First-principles data

Na3AcNp2Te6 (C2/m), 237Np Mössbauer spectrum by r2SCAN+rVV10 => δ(Np) relative to NpAl2 25 mm/s